DFT results

According to r²SCAN+rVV10, Tl3Y2PuTe6 (space group C2/m) has a heat of formation of -1.18 eV atom⁻¹. At the r²SCAN+U level, the magnesium neptunium oxide MgNpO4 (space group No. 65) shows an energy above the ground-state hull of 0.0 meV per atom and a crystallographic density Dx of 7.29 g cm⁻³. According to r²SCAN with HSE06 band edges, interstitial O (O_i) in monoclinic Sc2O3 (in the growth regime where the defect forms most readily) has a formation energy (EF = Eg/2) of 2.00 eV. According to DFT-r2SCAN, the cadmium mercury zinc selenide Cd5HgZn2Se8 (space group No. 156) has a volume of 27.4 Å³ per atom.